PdCu2Zn8 (Imm2) was studied in r²SCAN, where its energy above the ground-state hull equals 77 meV/atom, its cohesive energy equals 2.28 eV per atom, its electronic density of states at the Fermi level N(E$_F$) equals 0.26 per eV per atom, its unrenormalised electronic heat capacity coefficient equals 6.7 mJ/(mol K²) and its mass per unit volume equals 8.26 g cm⁻³.
Within r²SCAN, LaCe$_3$Y$_2$N$_6$ (lanthanum cerium yttrium nitride) (#12) is found to have an energy above the ground-state hull of 23 meV/atom, a cohesive energy of 6.14 eV per atom, an electronic density of states at the Fermi level N(E$_F$) of 0.54 per eV per atom, an unrenormalised electronic heat capacity coefficient of 15.2 mJ/(mol K²) and a mass per unit volume of 7.04 g cm⁻³.
Within r²SCAN, Mg3Pd4Sb (R-3m) is found to have an energy above the ground-state hull of 6 meV/atom, a cohesive energy of 3.68 eV per atom, an electronic density of states at the Fermi level N(E$_F$) of 0.26 per eV per atom, an unrenormalised electronic heat capacity coefficient of 4.96 mJ/(mol K²), a mass per unit volume of 7.87 g cm⁻³ and a DFT+SOC formation energy of -0.667 eV per atom.
Within r²SCAN, intermetallic MgCr$_2$Al$_{10}$ (#63) is found to have an energy above the ground-state hull of 78 meV/atom, a cohesive energy of 3.49 eV per atom, an electronic density of states at the Fermi level N(E$_F$) of 0.38 per eV per atom, an unrenormalised electronic heat capacity coefficient of 11.7 mJ/(mol K²) and a mass per unit volume of 3.12 g cm⁻³.
Within r²SCAN, intermetallic CaLa$_5$Ag$_6$ (#65) is found to have an energy above the ground-state hull of 9 meV/atom, a cohesive energy of 3.52 eV per atom, an electronic density of states at the Fermi level N(E$_F$) of 0.78 per eV per atom, an unrenormalised electronic heat capacity coefficient of 22.0 mJ/(mol K²) and a mass per unit volume of 6.99 g cm⁻³.
Within r²SCAN, intermetallic Y$_2$RhIr (#123) is found to have an energy above the ground-state hull of 16 meV/atom, a cohesive energy of 6.08 eV per atom, an electronic density of states at the Fermi level N(E$_F$) of 0.30 per eV per atom, an unrenormalised electronic heat capacity coefficient of 2.88 mJ/(mol K²), a mass per unit volume of 9.84 g cm⁻³ and a DFT+SOC formation energy of -0.861 eV per atom.
Within r2SCAN+U, NiPtSbO6 (P42nm) is found to have an energy above the ground-state hull of 30 meV/atom, an electronic density of states at the Fermi level N(E$_F$) of 0.21 per eV per atom, an unrenormalised electronic heat capacity coefficient of 4.50 mJ/(mol K²), a mass per unit volume of 7.98 g cm⁻³ and a DFT+SOC formation energy of -1.169 eV per atom.
Within r²SCAN, intermetallic Sc$_2$Ti$_3$Ga$_4$ (#14) is found to have an energy above the ground-state hull of 8 meV/atom, a cohesive energy of 4.30 eV per atom, an electronic density of states at the Fermi level N(E$_F$) of 0.68 per eV per atom, an unrenormalised electronic heat capacity coefficient of 14.49 mJ/(mol K²) and a mass per unit volume of 5.28 g cm⁻³.